GeAs2Te4 (space group C2/m) was studied in r2SCAN+rVV10, where its unit-cell volume equals 388.8 Å³ and its number of atoms in the cell equals 14.
cubic Ni₃Sb (space group No. 221) was studied in r2SCAN, where its unit-cell volume equals 50.41 Å³, its number of atoms in the cell equals 4 and its volume per atom equals 12.60 Å³.